* Ba3ZnO4 in I4/mcm: HSE06 calculated band-gap energy 2.3 eV